Compound & Space group & Case & Method & Result \\
\hline
GaIn$_5$Se$_3$S$_3$ & P3m1 & (0001)-plane biaxial strain: +2.25%, cell clamped out of plane & rVV10 & lowest q = 0 optical phonon frequency ν$_{opt}$ (minus sign if imaginary) 14.81 cm⁻¹ \\
InTl$_4$F$_5$ & I4 & - & r2SCAN & EFG V$_{zz}$ (Tl) -4.18 ×10²¹ V/m²; thallium electric field gradient (EFG) asymmetry parameter 0.64; EFG V$_{zz}$ (In) -16.8 ×10²¹ V/m²; indium electric field gradient (EFG) asymmetry parameter 0.00; In quadrupolar coupling constant C$_Q$ (absolute value) 314 MHz; highest-frequency In NQR line 52.4 MHz \\
AlCoFeMn & F$\bar{4}$3m & - & r²SCAN + spin-orbit coupling & local orbital moment on Mn for spin quantisation along the a axis 0.010 μ_B; local orbital moment on Fe for spin quantisation along the a axis 0.052 μ_B; local orbital moment on Co for spin quantisation along the a axis 0.043 μ_B \\
Re$_2$Mo$_3$Ba$_3$Rb$_2$O$_{20}$ & I$\bar{4}$ & - & r2SCAN & total magnetic moment per atom 0.00 μ_B/atom \\